According to PBE+D3, Cs2ZnSn3Se8 (space group #19) has a cell volume of 1802 Å³, a number of formula units Z of 4 and a volume per atom of 32.18 Å³.
According to vdW-DF-cx, Sr2Ag6AlGa3 (space group #187) has a volume of the unit cell (12 atoms) of 250.1 Å³.
At the r2SCAN+rVV10 level, MgZn4S5 (space group #156) shows a unit cell volume of 399.2 Å³ and a number of formula units Z of 2.
According to MACE-MPA-0 (machine-learned potential), cubic Y2O3 has a volume of the unit cell of 1226 Å³ and a number of atoms in the cell of 80.
According to GGA-PBEsol, Pt4GeSi3 (space group #160) has a conventional cell volume (hexagonal axes) of 360.2 Å³, a number of atoms in the cell of 24 and a volume per atom of 15.01 Å³.
At the r²SCAN level, Li2ZnHfS4 (space group P-42m) shows a cell volume of 171.9 Å³, a number of atoms in the cell of 8 and a volume per atom of 21.48 Å³.
At the PBE+D3 level, Se (space group Pm-3m) shows a unit-cell volume of 22.12 Å³ and a number of atoms in the cell of 1.
At the LDA level, AsSeCl (space group #11) shows a volume of the conventional unit cell of 136.1 Å³ and a number of formula units Z of 2.
According to PBEsol+D3(BJ), CdAu5P (space group P4/mmm) has a unit cell volume of 120.5 Å³, a number of formula units Z of 1 and a volume per atom of 17.22 Å³.
According to r2SCAN+rVV10, MnCr3Se8 (space group #166) has a conventional cell volume (hexagonal axes) of 754.6 Å³, a number of atoms in the cell of 36 and a volume per atom of 20.96 Å³.
At the r2SCAN+rVV10 level, Tl3GdBr6 (space group #14) shows a volume of the conventional unit cell (20 atoms) of 695.2 Å³.
According to PET-OMat-S (machine-learned potential), YSeH (space group #187) has a conventional cell volume (Z = 1) of 50.28 Å³ and a volume per atom of 16.76 Å³.
At the r2SCAN+rVV10 level, SnGe2Sb2S6 (space group #160) shows a cell volume (hexagonal axes) of 773.5 Å³ and a number of formula units Z of 3.
According to PET-OMAD-S (machine-learned potential), ZnInN (space group P4/nmm) has a volume of the conventional unit cell (Z = 2) of 88.53 Å³ and a volume per atom of 14.76 Å³.
According to r2SCAN+rVV10, HfZrO2S2 (space group P4mm) has a unit cell volume of 81.18 Å³ and a number of atoms in the cell of 6.
According to r²SCAN, Sc3Co8Ga (space group R3m) has a conventional cell volume (hexagonal axes) of 482.0 Å³ and a number of atoms in the cell of 36.